{"formula": "chalcopyrite ZnGeP2", "xc": "HSE06 + SOC", "c-axis Seebeck coefficient α_c (undoped, T = 900 K) [uV/K]": -100}
{"formula": "Sn3Ba5", "sg": "I4/mcm", "xc": "r2SCAN + SOC", "remark": "The undoped crystal's own electrons and holes change the coefficient by 10 μV/K or more up to 10²⁰ per cm³ at 300 K, up to 10²⁰ at 600 K and up to 10²¹ at 900 K, and the second set's often at heavier doping and lower temperature too. Those values hang on the overlap, and on giving electrons and holes the same relaxation time. r2SCAN can close a real gap. HSE06 gives these bands no gap", "Seebeck coefficient at zero doping and T = 300 K [uV/K]": 34, "Seebeck coefficient at zero doping and T = 600 K [uV/K]": 36, "Seebeck coefficient at zero doping and T = 900 K [uV/K]": 29}
{"formula": "Cu2Al2TeS3", "sg": "C2", "xc": "r2SCAN + SOC", "undoped Seebeck coefficient along the best-conducting direction at 900 K [uV/K]": -622, "thermoelectric power of the undoped crystal along its second-best conducting axis at 900 K [uV/K]": -673, "intrinsic thermopower along the third most conductive direction at 900 K [uV/K]": -753}
{"formula": "Ag2CaGeSe4", "sg": "I222", "xc": "HSE06 + SOC", "c-axis Seebeck coefficient α_c (undoped, T = 300 K) [uV/K]": 117, "c-axis Seebeck coefficient α_c (undoped, T = 600 K) [uV/K]": 122, "c-axis Seebeck coefficient α_c (undoped, T = 900 K) [uV/K]": 121}
{"formula": "PdZnLa2O6", "sg": "P2_1/c", "xc": "r2SCAN + SOC", "Seebeck coefficient at zero doping and T = 900 K [uV/K]": -700}
{"formula": "GaCd2AgSe4", "sg": "Pm", "xc": "r2SCAN + SOC", "remark": "The undoped crystal's own electrons and holes change the coefficient by 10 μV/K or more up to 10²⁰ per cm³ at 300 K, up to 10²⁰ at 600 K and up to 10²⁰ at 900 K, and the second set's often at heavier doping and lower temperature too. Those values, of which some even have their sign reversed, hang on the gap, and on giving electrons and holes the same relaxation time. r2SCAN usually makes a gap too narrow. HSE06 gives these bands a gap of 0.02 eV", "undoped Seebeck coefficient along the best-conducting direction at 300 K [uV/K]": 51, "undoped Seebeck coefficient along the best-conducting direction at 600 K [uV/K]": 39, "undoped Seebeck coefficient along the best-conducting direction at 900 K [uV/K]": 21, "thermoelectric power of the undoped crystal along its second-best conducting axis at 300 K [uV/K]": -43, "thermoelectric power of the undoped crystal along its second-best conducting axis at 600 K [uV/K]": -75, "thermoelectric power of the undoped crystal along its second-best conducting axis at 900 K [uV/K]": -87}
{"formula": "MoCaN3", "sg": "C2/m", "xc": "r2SCAN + SOC", "remark": "The undoped crystal's own electrons and holes change the coefficient by 10 μV/K or more up to 10¹⁹ per cm³ at 900 K, and the second set's often at heavier doping and lower temperature too. Those values hang on the gap, and on giving electrons and holes the same relaxation time. r2SCAN usually makes a gap too narrow. HSE06 gives these bands a gap of 1.73 eV", "undoped Seebeck coefficient along the best-conducting direction at 600 K [uV/K]": 221, "undoped Seebeck coefficient along the best-conducting direction at 900 K [uV/K]": 93, "thermoelectric power of the undoped crystal along its second-best conducting axis at 600 K [uV/K]": 33, "thermoelectric power of the undoped crystal along its second-best conducting axis at 900 K [uV/K]": 96, "intrinsic thermopower along the third most conductive direction at 600 K [uV/K]": -517, "intrinsic thermopower along the third most conductive direction at 900 K [uV/K]": -292}
{"formula": "CuBaSi2P3", "sg": "P2_1/m", "xc": "HSE06 + SOC", "Seebeck coefficient at zero doping and T = 600 K [uV/K]": -205, "Seebeck coefficient at zero doping and T = 900 K [uV/K]": -147}
{"formula": "ScYSrTe4", "sg": "P2/m", "xc": "r2SCAN + SOC", "remark": "The undoped crystal's own electrons and holes change the coefficient by 10 μV/K or more up to 10¹⁸ per cm³ at 600 K and up to 10¹⁹ at 900 K, and the second set's often at heavier doping and lower temperature too. Those values hang on the gap, and on giving electrons and holes the same relaxation time. r2SCAN usually makes a gap too narrow. HSE06 gives these bands a gap of 0.73 eV", "intrinsic thermopower along the third most conductive direction at 300 K [uV/K]": 13, "intrinsic thermopower along the third most conductive direction at 600 K [uV/K]": -58, "intrinsic thermopower along the third most conductive direction at 900 K [uV/K]": -94}
{"formula": "Ba2SnTe3", "sg": "C2/c", "xc": "r2SCAN + SOC", "Seebeck coefficient at zero doping and T = 900 K [uV/K]": -934}
{"formula": "C8H5N4NaO4", "sg": "P-1", "xc": "r2SCAN + SOC", "remark": "The holes are so heavy that they may hop rather than move in bands, which the calculation assumes", "Seebeck coefficient at zero doping and T = 900 K [uV/K]": -452}
{"formula": "arsenopyrite FeAsS", "xc": "r2SCAN + SOC", "remark": "The undoped crystal's own electrons and holes change the coefficient by 10 μV/K or more up to 10¹⁸ per cm³ at 600 K and up to 10²⁰ at 900 K, and the second set's often at heavier doping and lower temperature too. Those values, of which some even have their sign reversed, hang on the gap, and on giving electrons and holes the same relaxation time. r2SCAN usually makes a gap too narrow", "undoped Seebeck coefficient along the best-conducting direction at 600 K [uV/K]": 211, "undoped Seebeck coefficient along the best-conducting direction at 900 K [uV/K]": -186, "thermoelectric power of the undoped crystal along its second-best conducting axis at 600 K [uV/K]": -100, "thermoelectric power of the undoped crystal along its second-best conducting axis at 900 K [uV/K]": 89, "intrinsic thermopower along the third most conductive direction at 600 K [uV/K]": -396, "intrinsic thermopower along the third most conductive direction at 900 K [uV/K]": -309}
{"formula": "marcasite-type RuAs2", "xc": "r2SCAN + SOC", "remark": "The undoped crystal's own electrons and holes change the coefficient by 10 μV/K or more up to 10¹⁸ per cm³ at 600 K and up to 10²⁰ at 900 K, and the second set's often at heavier doping and lower temperature too. Those values hang on the gap, and on giving electrons and holes the same relaxation time. r2SCAN usually makes a gap too narrow. HSE06 gives these bands a gap of 0.97 eV", "Seebeck coefficient at zero doping and T = 300 K [uV/K]": 313, "Seebeck coefficient at zero doping and T = 600 K [uV/K]": 92, "Seebeck coefficient at zero doping and T = 900 K [uV/K]": 21}
{"formula": "SnCdCu2SeS3", "sg": "Cm", "xc": "r2SCAN + SOC", "remark": "The undoped crystal's own electrons and holes change the coefficient by 10 μV/K or more up to 10¹⁸ per cm³ at 300 K, up to 10¹⁹ at 600 K and up to 10²⁰ at 900 K, and the second set's often at heavier doping and lower temperature too. Those values, of which some even have their sign reversed, hang on the gap, and on giving electrons and holes the same relaxation time. r2SCAN usually makes a gap too narrow. HSE06 gives these bands a gap of 0.97 eV", "intrinsic thermopower along the third most conductive direction at 300 K [uV/K]": -284, "intrinsic thermopower along the third most conductive direction at 600 K [uV/K]": -104, "intrinsic thermopower along the third most conductive direction at 900 K [uV/K]": -64}
{"formula": "BiSe2", "sg": "C2/m", "xc": "HSE06 + SOC", "intrinsic thermopower along the third most conductive direction at 300 K [uV/K]": 159, "intrinsic thermopower along the third most conductive direction at 600 K [uV/K]": 94, "intrinsic thermopower along the third most conductive direction at 900 K [uV/K]": 55}
{"formula": "Pd4TiHf2As4", "sg": "Pm", "xc": "HSE06 + SOC", "Seebeck coefficient at zero doping and T = 300 K [uV/K]": 2, "Seebeck coefficient at zero doping and T = 600 K [uV/K]": 9, "Seebeck coefficient at zero doping and T = 900 K [uV/K]": 14}